1. NaAl2Br8 in C2/m: r2SCAN+rVV10 cohesive energy 3.04 eV/atom, density 3.41 g/cm³
2. CsH in P63/mmc: AFQMC cohesive energy 1.798 eV/atom [measured: CsH (Fm-3m): cohesive energy = 82 kcal/mol]
3. BaSr2Zn2 in C2/c: r²SCAN cohesive energy 1.83 eV/atom, density 3.76 g/cm³